First-principles data

r2SCAN+rVV10 predicts that ZnSc2S4 in Fd-3m has a magnetic moment per formula unit of 0.00 μB.
DFT (r2SCAN) predicts that KFe12Ge6 in P-62m, #189 has a total spin moment of 30.63 μB per formula unit.
r2SCANh predicts that K16Ti15OsS40 in P1 has a total spin moment of 0.00 μB/formula unit.
DFT (r2SCAN) predicts that GdNiC2 in Amm2, #38 has a net moment per formula unit of 0.00 μB.
DFT (r2SCAN) gives ZrTaNi6 in Pmma, #51 a magnetic moment of 0.00 μB per formula unit.
r2SCAN+rVV10 predicts that TiMnSn2O8 in Immm, #71 (remark: another spin order may be lower) has a total spin moment per formula unit of 3.0 μB.
hybrid DFT (HSE06) gives YAl7N8 in Cm, #8 a total magnetic moment of 0.00 μB per formula unit.
DFT (r2SCAN) gives Hf2(O2)(PO4)2 in Cmce, #64 a net magnetic moment of 0.00 μB per formula unit.
DFT (PBE) gives Ir2BeB2 in I4/mmm, #139 a net moment of 0.00 μB/formula unit.
r2SCAN+U predicts that Ba3YFe2O9 in P3m1 has a total spin moment of 4.00 μB/formula unit.
hybrid DFT (HSE06) gives CdNiF5 in C2/c, #15 a total spin moment of 0.00 μB per formula unit.
DFT (r2SCAN) gives V2SiB2 in P6_3/mmc, #194 a net magnetic moment of 0.00 μB per formula unit.
r2SCAN+rVV10 predicts that NaHf8Cu4Si8As4Te2Se2Cl in P4/nmm has a total spin moment per formula unit of 0.00 μB.
r2SCAN+rVV10 predicts that Mg3Mn2HgTe6 in P3m1 (remark: not the ground state) has a total spin moment of 10.00 μB/formula unit.
r2SCAN+rVV10 gives MgAl2GeAs4 in Pmn2_1, #31 a net moment of 0.00 μB/formula unit.
HISS predicts that TiMnTe4 in P-3m1 has a total magnetic moment of 3.14 μB per formula unit.
DFT (r2SCAN) gives Fe3Al2Ge in P-3m1 a total magnetization of 0.00 μB per formula unit.
DFT (r2SCAN) gives Ta8Nb4N11 in R-3m, #166 a total magnetic moment per formula unit of 0.00 μB.
DFT (r2SCAN) predicts that CeOsGeH2 in Cmcm has a total magnetization of 0.81 μB per formula unit.
DFT (PBE) predicts that WCuB in Cmcm, #63 has a magnetic moment per formula unit of 0.00 μB.
PW91 gives YMn6Si4Ge2 in P6/mmm, #191 (remark: another spin order may be lower) a net moment of 11.10 μB/formula unit.
RPBE predicts that TaMoIr2Si2 in Pmc2_1, #26 has a magnetic moment per formula unit of 0.40 μB.
DFT (LDA) predicts that MnAs in P6_3/mmc, #194 has a magnetic moment of 2.40 μB/formula unit.
DFT (PBE) gives MoNiSi in F-43m, #216 (remark: another spin order may be lower) a magnetic moment of 1.46 μB/formula unit.